DFT results

| compound | space group | system | measured | theory | remark | result |
|---|---|---|---|---|---|---|
| Zr3VTe8 | R-3m | isolated sheet, 1 ML | - | r2SCAN+D3(BJ) | - | cleaving energy 0.35 J/m² |
| CsV2TeO8 | P-3 | - | - | DFT (r2SCAN) | - | cesium 5p occupation number per atom 6.0; normalized first moment of the occupied Cs 5p projected density of states about E_F -7.81 eV; vanadium 3d occupation number per atom 3.0; normalized first moment of the occupied V 3d projected density of states about E_F -5.06 eV; tellurium 5s occupation number per atom 1.0; normalized first moment of the occupied Te 5s projected density of states about E_F -10.01 eV |
| anatase-type ZrO2 | - | without spin polarization | ZrO2 (baddeleyite, P21/c): formation enthalpy = -258.2 kcal/mol | DFT (r2SCAN) | - | formation energy per atom -3.69 eV per atom |
| LaPd4Pt | Cmmm | - | - | DFT (LDA) | doubtful: it includes the strain energy of another functional's geometry | formation energy per atom -0.58 eV per atom |